* CdSnAsP [I212121], Pm on Cd's site, in the growth that favours it most: r²SCAN+rVV10 with HSE06 band edges ΔEf(q = +1) with the Fermi energy at the VBM 1.20 eV, ΔEf(q = 0) with the Fermi energy at the VBM 1.94 eV
* Cu2O [Pn-3m], -3% uniaxial strain along [110]: DFT-PBEsol (remark: without LO-TO splitting) highest Γ-point phonon frequency 658 cm-1 [measured: unstrained Cu2O (Pn-3m): highest zone-centre phonon 79 meV (Γ4- (Γ15-) mode)]